When holes in Ba2VO2F5 (space group P-1) is calculated with r2SCAN+SOC (remark: The holes are so heavy that they may hop rather than move in bands, which the calculation assumes), the S at carrier concentration 1e+18 cm⁻³ and T = 600 K is 785 μV K⁻¹, the S at carrier concentration 1e+19 cm⁻³ and T = 600 K is 587 μV K⁻¹, the S at carrier concentration 1e+20 cm⁻³ and T = 600 K is 388 μV K⁻¹ and the S at carrier concentration 1e+21 cm⁻³ and T = 600 K is 187 μV K⁻¹.

When an orthorhombic AgCu2PS4(010)/tetragonal CuGaS2(101) junction, fit 2 is calculated with r2SCAN+rVV10 with HSE06 band edges, the valence band offset Ev(AgCu2PS4) − Ev(CuGaS2) is -0.545 eV and the conduction band offset Ec(AgCu2PS4) − Ec(CuGaS2) is -0.235 eV.

When Th6Mn23-type Fe23Lu6 (space group Fm-3m, #225) is calculated with r2SCAN meta-GGA, the bulk modulus K is 130 GPa.

When amorphous Ge35As24Te28Se13 is calculated with r2SCAN meta-GGA (remark: a learned potential made the glass), the static dielectric constant is 20.526.

When Cl7CsSc2 (space group P2_1/m, #11) is calculated with r2SCAN+rVV10, the G is 9 GPa and the Young's modulus E is 22 GPa.

We ran DFT (PBEsol) on Co2AlSn (space group Cmcm) and found that its ρ is 8.354 g/cm3 and its mean nearest-neighbour (NN) spacing is 2.491 angstrom.

When Ba3Ru(CN)3 (space group P63/m) is calculated with r2SCAN meta-GGA, the EFG Vzz (Ba) is 15.6 ×10²¹ V/m², the quadrupole asymmetry parameter for barium is 0.26, the magnitude of the Ba quadrupole coupling constant is 89.0 MHz, the highest Ba NQR frequency is 45.0 MHz, the EFG Vzz (Ru) is 27.1 ×10²¹ V/m² and the quadrupole asymmetry parameter for ruthenium is 0.00.

We ran r2SCAN meta-GGA on the (110) surface of MgNiO2 (space group P4/mmm, #123) and found that its VBM depth below vacuum is 4.6 eV.